First-principles data

At the r²SCAN level, rhombohedral GaAl2B2Sb5 [No. 160] (under 2 GPa pressure) shows a volume of 24 Å³ per atom.
According to HSE06, tetragonal NbRuNiAl(100) surface [No. 119] (6.0-Å-thick slab) has an average DOS within approximately ±0.2 eV of the Fermi level of 0.470 states/eV per atom.
According to r²SCAN, orthorhombic MnFe3B4 [No. 25] has a bare plasma frequency ωpl of 4.58 eV, a Fermi velocity vF (rms) of 3.95 ×10⁵ m/s, a ρλ of 10.5 ×10⁻¹⁶ Ω m², a minimum plasma energy ħω_p of 3.91 eV, a plasma frequency along the direction where it is highest of 5.20 eV and a ρλ product along the best axis of 7.87 ×10⁻¹⁶ Ω m².
At the r²SCAN level, orthorhombic Ti2AlO5(001) surface [No. 63] (14.5-Å-thick slab) shows a calculated bandgap energy of 0.0 eV.
At the PBEsol level, monoclinic ordered Rb1.5K0.5CaPb [No. 6] shows a volume of 49 Å³ per atom.
At the r²SCAN+DMFT at 300 K with a fixed double counting level, Co5Ni [P-62m] (double counting: fixed, bands: r2scan, kelvin: 300) shows a magnetic-ion contribution to the states at the poorer edge of the DMFT gap (0 if there is no gap or a wide band sets it) of 0.00 %.
According to r²SCAN, tetragonal Cu3FeS4 [No. 121] has a Curie point of 554 K, a TMF of 663 K, a Curie–Weiss θ of 663 K and a spin-wave bandwidth of 144 meV.
According to r²SCAN, tetragonal Y2Pt4InSn3 [No. 115] has an avg. Bader vol. (Y) of 17.3 Å³, an avg. Bader vol. (Pt) of 26.0 Å³, an avg. Bader vol. (In) of 18.7 Å³ and an avg. Bader vol. (Sn) of 19.8 Å³.